Simulation summary

strontium nickel oxide (SrNiO2) (Pmmn) was studied in r2SCAN+U, where its density equals 5.63 g cm⁻³.
the Ta-Rh-Zn compound TaRhZn (P4/nmm) was studied in r2SCAN, where its density equals 12.83 g cm⁻³, its energy relative to competing phases equals 10 meV/atom, its atomisation energy per atom equals 5.43 eV per atom and its electronic density of states at the Fermi level N(EF) equals 0.51 per eV per atom.
Within r2SCAN, Zr2GeN4 (Pmma) is found to have a density of 5.92 g cm⁻³, an energy relative to competing phases of 29 meV/atom, an atomisation energy per atom of 6.15 eV per atom and an electronic density of states at the Fermi level N(EF) of 0.09 per eV per atom.
In the lab, unstrained CaSiO3 (perovskite, Pm-3m) shows a density of 4.25 g/cm³. Within HSE06, cubic calcium metasilicate perovskite (Pm-3m) (under uniaxial strain of -4.5% in the [001] direction) is found to have a density of 4.309 g cm⁻³, a nearest-neighbor distance averaged over all atoms of 1.904 angstrom, a minimum first-shell distance around Si of 1.705 angstrom, a longest Si–X distance (X = first-shell neighbor) of 1.812 angstrom and an average transverse strain of 1.499 %.
Within r2SCAN, the Fe-Co-Sn compound FeCo2Sn3 (Pmma) is found to have a density of 8.37 g cm⁻³, an energy relative to competing phases of 141 meV/atom, an atomisation energy per atom of 3.92 eV per atom and an electronic density of states at the Fermi level N(EF) of 0.53 per eV per atom.
lead titanium tin oxide (Pb15Ti16SnO48) (P4mm) was studied in r2SCAN, where its density equals 7.44 g cm⁻³, its energy relative to competing phases equals 7 meV/atom and its atomisation energy per atom equals 5.75 eV per atom.
GdNi7O12 (Im-3) was studied in r2SCAN+U, where its density equals 6.75 g cm⁻³.
Within r2SCAN+rVV10, HfSi6Te8 (R-3) is found to have a density of 5.00 g cm⁻³, an energy relative to competing phases of 257 meV/atom and an atomisation energy per atom of 3.71 eV per atom.